r²SCAN+rVV10 gives ordered BeTe0.5Se0.5 (Pna21, #33) a calculated lowest direct bandgap of 3.05 eV. HSE06 hybrid DFT predicts that MnNbO4 (P2/c, #13) has a calculated lowest direct bandgap of 2.05 eV. HSE06 hybrid DFT predicts that KCuTiSe3 (P21/m, #11) has a calculated lowest direct bandgap of 0.81 eV, a calculated SOC-corrected band gap of 0.69 eV and a calculated SOC-corrected minimum direct gap of 0.77 eV. HSE06 hybrid DFT gives C15H14N2O2 (P-1, #2) a calculated lowest direct bandgap of 4.53 eV and a calculated SOC-corrected band gap of 4.43 eV. GW (G0W0@r²SCAN) predicts that BaGaF5 (P212121, #19) has a calculated lowest direct bandgap of 10.77 eV, a quasiparticle weight at the valence band maximum of 0.81, a Z factor at the conduction band edge of 0.88, a calculated SOC-corrected band gap of 10.76 eV and a calculated SOC-corrected minimum direct gap of 10.76 eV. HSE06 hybrid DFT predicts that orthorhombic gadolinium fluoride has a calculated lowest direct bandgap of 9.71 eV. Experiment gives GdF3 (Pnma) a band gap of 11.0 eV (film). HSE06 hybrid DFT predicts that Na2AgF4 (P21/c, #14) has a calculated lowest direct bandgap of 3.67 eV. HSE06 hybrid DFT predicts that LiGeSbSe3 (P3m1) has a calculated lowest direct bandgap of 1.06 eV, a calculated SOC-corrected band gap of 0.89 eV and a calculated SOC-corrected minimum direct gap of 0.94 eV. HSE06+D3 predicts that zinc thiogallate (Pnma, #62) has a calculated lowest direct bandgap of 2.91 eV, a calculated SOC-corrected band gap of 2.91 eV, a ρ_calc of 3.81 g/cm³ and a decomposition energy (negative if stable) of 74 meV/atom. When ZnGa2S4 (defect chalcopyrite (uncertain)) is measured, the density is 3.8 g/cm³. HSE06 hybrid DFT predicts that CuZn2AlSe4 (I-42m) has a calculated lowest direct bandgap of 2.24 eV and a calculated SOC-corrected band gap of 2.18 eV. HSE06 hybrid DFT predicts that ordered Hg0.2Cd0.8Te0.2Se0.8 (I-4, #82) has a calculated lowest direct bandgap of 1.13 eV. r2SCAN meta-GGA predicts that Na2CaPaF8 (I-4m2, #119) has a calculated lowest direct bandgap of 0.90 eV. r²SCANh gives Ti3SnO8 (P2/m, #10) a calculated lowest direct bandgap of 3.17 eV and a ρ_calc of 5.04 g/cm³. HSE06 hybrid DFT predicts that Fe11Ga13O32 (P-1, #2) has a calculated lowest direct bandgap of 1.08 eV. HSE06 hybrid DFT predicts that ordered Cs0.5Na0.5BH4 (R-3m, #166) has a calculated lowest direct bandgap of 7.01 eV and a calculated SOC-corrected band gap of 6.77 eV. HSE06 hybrid DFT gives AgSbBr4 (P2/c, #13) a calculated lowest direct bandgap of 3.04 eV. CAM-B3LYP gives neodymium orthoferrite perovskite (on the r2SCAN+U structure) (remark: 4f levels left out) a calculated lowest direct bandgap of 6.72 eV. In experiments on NdFeO3 (Pnma), the optical gap is 2.06 eV (orthorhombic). r²SCAN+rVV10 gives La2CuO4 (Cmce) a calculated lowest direct bandgap of 0.98 eV and a calculated SOC-corrected band gap of 0.89 eV. HSE06 hybrid DFT predicts that C18H14ClNO2 (P21, #4) has a calculated lowest direct bandgap of 3.92 eV and a calculated SOC-corrected band gap of 3.86 eV. HSE06 hybrid DFT gives Cs2KYAs2 (Ibam) a calculated lowest direct bandgap of 1.87 eV and a calculated SOC-corrected band gap of 1.83 eV. HSE06 hybrid DFT predicts that MgGa2Te4 (I422, #97) has a calculated lowest direct bandgap of 0.22 eV and a calculated SOC-corrected band gap of 0.00 eV. HSE06 hybrid DFT gives C14H30CuN8O2S2 (P-1, #2) a calculated lowest direct bandgap of 3.70 eV. r²SCAN+U predicts that ZnFeAl4O8 (F-43m) has a calculated lowest direct bandgap of 2.82 eV. HSE06 hybrid DFT predicts that Rb3SmTb2Te6 (C2/m, #12) (remark: 4f levels left out) has a calculated lowest direct bandgap of 2.55 eV, a calculated SOC-corrected band gap of 1.62 eV and a calculated SOC-corrected minimum direct gap of 2.43 eV. r2SCAN meta-GGA gives BeGeAs2 (I-42d, #122) a calculated lowest direct bandgap of 1.37 eV. r2SCAN meta-GGA gives Mg2GaSbN4 (Pmn21, #31) a calculated lowest direct bandgap of 1.86 eV and a calculated SOC-corrected band gap of 1.86 eV. HSE06 hybrid DFT gives Ca5PdO6 (C2/m, #12) a calculated lowest direct bandgap of 3.08 eV. HSE06 hybrid DFT gives Li4SnSe4 (Pnma, #62) a calculated lowest direct bandgap of 2.69 eV, a calculated SOC-corrected band gap of 2.52 eV and a calculated SOC-corrected minimum direct gap of 2.58 eV. HSE06 hybrid DFT gives Pa2Br8Cl (C2/m, #12) a calculated lowest direct bandgap of 0.26 eV. HSE06 hybrid DFT gives C8H7NdO9 (P-1, #2) (remark: 4f levels left out) a calculated lowest direct bandgap of 6.07 eV. r²SCAN+rVV10 predicts that In2GeSe (I-42d, #122) has a calculated lowest direct bandgap of 0.22 eV. HSE06 hybrid DFT gives Fr2WBr6 (Fm-3m, #225) a calculated lowest direct bandgap of 1.36 eV.